Simulation summary

- CrOCl (Pmmn): rev-vdW-DF2 Cr spin magnetic moment ms 2.35 μB
- hexagonal CrH (P63/mmc): LDA Cr spin magnetic moment ms 0.00 μB